Calculated properties

La2RuZn6 [C2/m], 99Ru Mössbauer spectrum | r2SCAN meta-GGA | Ru IS vs. Ru metal: -0.38 mm/s | Ru quadrupole interaction eQV_zz: 0.43 mm/s | EFG V_zz (Ru): 5.58 ×10²¹ V/m² | Ru quadrupolar asymmetry parameter η_Q: 0.11
SrHgRuO5 [#176], 99Ru Mössbauer spectrum | r2SCAN meta-GGA | Ru IS vs. Ru metal: 0.40 mm/s | Ru quadrupole interaction eQV_zz: -1.05 mm/s | EFG V_zz (Ru): -13.5 ×10²¹ V/m² | Ru quadrupolar asymmetry parameter η_Q: 0.29
HfRuPtZn [#216], 99Ru Mössbauer spectrum | r2SCAN meta-GGA | Ru IS vs. Ru metal: -0.52 mm/s | Ru quadrupole interaction eQV_zz: 0.00 mm/s
YBiRuO6 [#163], 99Ru Mössbauer spectrum | r2SCAN meta-GGA | Ru IS vs. Ru metal: 0.12 mm/s | Ru quadrupole interaction eQV_zz: -0.04 mm/s | EFG V_zz (Ru): -0.46 ×10²¹ V/m² | Ru quadrupolar asymmetry parameter η_Q: 0.00